Sb2O2(CO3) in No. 8 by r2SCAN+rVV10 -> elastic constant (C11) 102 GPa, elastic constant (C12) 40.0 GPa, elastic constant (C13) 9.3 GPa, elastic constant (C22) 90.4 GPa, elastic constant (C23) 15.4 GPa, elastic constant (C33) 38.0 GPa
EuAg2GeSi in No. 107 by PET-OMat-S (machine-learned potential) -> volume 20 Å³ per atom
ordered Mg0.5Hg0.5Te in No. 122 by HSE06 with spin-orbit coupling where it matters, over all directions -> mean electron effective mass 0.13 electron masses
Al2CS in No. 115, S vacancy by r2SCAN with HSE06 band edges (remark: further charges may be stable) -> unpaired electrons (charge +2) 0.00, unpaired electrons (charge +1) 1